Calculated properties

We ran r2SCAN on InPS4 [I-4, tetragonal] and found that its heat capacity at constant volume (50 K) is 39.0 J/(mol K), its heat capacity at constant volume (100 K) is 72.6 J/(mol K), its heat capacity at constant volume (200 K) is 111.0 J/(mol K), its heat capacity at constant volume (298 K) is 128.4 J/(mol K), its heat capacity at constant volume (600 K) is 143.4 J/(mol K) and its heat capacity at constant volume (1000 K) is 147.6 J/(mol K).

When Rb2O2H2SeCl4 [Cmc21, orthorhombic] is calculated with r2SCAN, the heat capacity at constant volume (50 K) is 102 J/(mol K), the heat capacity at constant volume (100 K) is 168 J/(mol K), the heat capacity at constant volume (200 K) is 214 J/(mol K), the heat capacity at constant volume (298 K) is 230 J/(mol K), the heat capacity at constant volume (600 K) is 246 J/(mol K) and the heat capacity at constant volume (1000 K) is 254 J/(mol K).